Simulation summary

1. RbCuMnS2 in I-4m2: DFT-r2SCAN distance to the convex hull 0.0 meV/atom, crystal binding energy relative to isolated atoms 3.80 eV per atom, ρ 4.15 g/cm^3
2. MgCdZn2S4 in R3m: MS1 (remark: doubtful: it includes the strain energy of another functional's geometry) formation enthalpy -0.93 eV per atom
3. AsS2 in P-1: r2SCAN+rVV10 (remark: without LO-TO splitting) ω_max(Γ) 482 cm-1
4. Ba3HfMn2O9 in P3m1: DFT-r2SCAN (remark: doubtful) electron effective mass m* 0.60 m0
5. AgPt on amorphous SiO2: r2SCAN with HSE06 band edges (remark: a learned potential made the glass; doubtful) Schottky barrier Φp 5.159 eV
6. monoclinic Cu2SiS3: DFT-r2SCAN powder SHG coefficient 22.6 pm/V, maximum second-order NLO coefficient d for co-polarized fundamental and SH waves 35.6 pm/V, Miller's delta 0.069 pm/V
7. MnPt6In in P4/mmm: r2SCAN with spin–orbit coupling magnetocrystalline anisotropy constant 0.44 MJ/m³, magnetic anisotropy energy (MAE) 0.34 meV per magnetic atom, anisotropy field 2.5 T, κ (magnetic hardness) 1.68, theoretical limit of the magnetic energy product (BH)_max 39 kJ/m³, spin magnetisation 0.44 T
8. Cs2NaVO4 in P21/m: DFT-r2SCAN wavenumber ν̃ of the most intense IR line 787 cm-1, integrated intensity of the strongest infrared absorption band 954 km/mol, total IR intensity 3454 km/mol, max. polar LO freq. 876 cm-1
9. BaMgAsH in P3m1: DFT-r2SCAN distance to the convex hull 0.0 meV/atom, crystal binding energy relative to isolated atoms 3.23 eV per atom, ρ 4.38 g/cm^3
10. SrSeO3 (strontium selenite) in P21/m, Li in an interstitial position (Li_i): r2SCAN with HSE06 band edges (remark: further charges may be stable) 300 K emission peak width (FWHM) for capture of a VBM hole by the 0 charge state 0.77 eV
11. EuMgBi2 in I4/mmm: rev-vdW-DF2+U density of states N(E) averaged over approximately EF ± 0.2 eV 0.155 states/eV per atom, electron spin polarization in an energy window around EF 2.79 %, highest spin moment of any atom 6.745 μ_B
12. SrCuScSe3 in P21/m: HSE06 with spin–orbit coupling intrinsic thermopower along the most conductive direction at 600 K -28 μV K⁻¹, intrinsic thermopower along the most conductive direction at 900 K -45 μV K⁻¹, thermoelectric power of the undoped crystal along its second-best conducting axis at 600 K -948 μV K⁻¹, thermoelectric power of the undoped crystal along its second-best conducting axis at 900 K -695 μV K⁻¹, thermopower S at 600 K (undoped, direction of third-highest electrical conductivity) 976 μV K⁻¹, thermopower S at 900 K (undoped, direction of third-highest electrical conductivity) 759 μV K⁻¹
13. Sr2AgZn3 in Cm: DFT-r2SCAN Sr 4d PDOS at EF (states/eV/Sr atom) 0.92, Ag 4d PDOS at EF (states/eV/Ag atom) 0.038, Zn 3d PDOS at EF (states/eV/Zn atom) 0.006
14. Sc4CS2 in Cmmm, on the lattice of Y4CS2: DFT-HSE06 density of states N(E) averaged over approximately EF ± 0.2 eV 0.614 states/eV per atom
15. Cs2B2S3O13 in P21/c: DFT-HSE06 theoretical band-gap energy 7.94 eV
16. KFeCl3 in C2/m: DFT-HSE06 theoretical direct gap Eg^dir 3.84 eV
17. LaCoTeO6 in P312, at 600 K: r2SCAN+U median mean free path of heat-carrying phonons 12 nm, v_median of heat-carrying phonons 2.8 km s⁻¹, thermal-conductivity-weighted median phonon lifetime 4.5 ps
18. Th3Ge2 in P4/mbm: DFT-r2SCAN modulus of rigidity (G) 46.9 GPa, modulus of elasticity 119 GPa, Poisson ratio 0.27, ρ 10.5 g/cm^3, bulk modulus −V(∂P/∂V) 86.6 GPa, elastic anisotropy index Aᵁ 0.36; vs measured: density = 10.54 g/cm³ (Th3Si2 type, X-ray)
19. CsTbSe4 in P4/nbm: r2SCAN+rVV10 shifted to the HSE06 gap static refractive index n(0) 2.57, ion-clamped dielectric constant 6.58, optical constant n at 589 nm 2.84, double refraction at long wavelengths 0.486, birefringence at 589 nm 0.682, direct-transition absorption onset at α = 1 × 10⁴ cm⁻¹ 2.41 eV
20. K2AgFeCl6 in P21/c: r2SCAN+U+rVV10 Weiss temperature -167 K
21. NiRhF6 in P312: r2SCAN+U shifted to the HSE06 gap no(589 nm) 2.06, RI at 589 nm (along c) 2.18
22. Ca2ZnGe2O7 in P-421m: DFT-HSE06 theoretical direct gap Eg^dir 4.92 eV, theoretical Eg (with SOC) 4.91 eV
23. AgScO2 in P63/mmc: DFT-r2SCAN distance to the convex hull 0.0 meV/atom, crystal binding energy relative to isolated atoms 5.64 eV per atom, ρ 5.57 g/cm^3
24. BaSnCl4 in P4/mmm: GAM formation enthalpy -1.80 eV per atom
25. α-quartz silica, N-N pair (N_O–N_O): DFT-HSE06 (remark: the host may rearrange around N_O–N_O(+3); N_O–N_O(+3) may not be converged; shallow levels aren't counted) maximum stable defect charge q 3 e
26. Ba4Bi3MnO12 in Im-3m: DFT-r2SCAN ⟨q_Bader⟩(Ba) 1.60 e, ⟨q_Bader⟩(Bi) 2.30 e, ⟨q_Bader⟩(Mn) 1.91 e, ⟨q_Bader⟩(O) -1.27 e
27. CuAu-ordered Ga2SbAs in P-4m2: r2SCAN with spin–orbit coupling (remark: The undoped crystal's own electrons and holes change the coefficient by 10 μV/K or more up to 10¹⁹ per cm³ at 600 K and up to 10¹⁹ at 900 K, and the second set's often at heavier doping and lower temperature too. Those values, of which some even have their sign reversed, hang on the gap, and on giving electrons and holes the same relaxation time. r2SCAN usually makes a gap too narrow. HSE06 gives these bands a gap of 0.47 eV) equilibrium electron-hole pair density of the undoped crystal at 300 K 3.7e+16 per cm³, equilibrium electron-hole pair density of the undoped crystal at 600 K 1e+18 per cm³, equilibrium electron-hole pair density of the undoped crystal at 900 K 5e+18 per cm³
28. Ru3Sn7 in Im-3m: r2SCAN, for the best-conducting or the mean polarisation (remark: above a zero of ε1 at 1.41 eV that is too damped to count) lowest plasmon energy for the electric field along the most conductive direction or averaged over directions 16.56 eV
29. Hg3MnTe4 in P-43m: r2SCAN+rVV10 EFG tensor eigenvalue Vzz for Mn 0.055 ×10²¹ V/m², Mn-site field-gradient asymmetry parameter 0.00, Mn quadrupolar coupling constant CQ (absolute value) 0.438 MHz, max. NQR freq. (Mn) 0.131 MHz, EFG tensor eigenvalue Vzz for Te -14.5 ×10²¹ V/m², Te-site field-gradient asymmetry parameter 0.01
30. Pd2Pt3 in I4/mmm: DFT-r2SCAN (remark: metallic, and in good metals electrons carry most of the heat) Pugh's ratio B/G 3.66, compressional wave velocity 4.23 km s⁻¹, transverse acoustic velocity 1.89 km s⁻¹, vm 2.14 km s⁻¹, Debye temperature θD 257 K, minimum lattice thermal conductivity κ_min 0.73 W m-1 K-1
31. Ba3PdIn2 in C2/c: r2SCAN, with independent particles k (film, λ = 248 nm) 1.79, 248 nm refractive index (RI) of the film 1.14
32. ordered Sc0.5In0.5N in Pmn21: DFT-r2SCAN lattice parameter a 3.502 Å, lattice parameter b 6.940 Å, lattice parameter c 4.933 Å, ρ 5.202 g/cm^3, avg. NN distance rNN 2.113 Å